DFT results

Q: What does r2SCAN give for WMoPd4 (P4/mmm)?
A: The G is 94.1 GPa, the elastic modulus (E) is 247 GPa, the Poisson ratio is 0.31, the mass per unit volume is 13 g/cm^3, the bulk modulus is 222 GPa and the universal elastic anisotropy index is 0.80.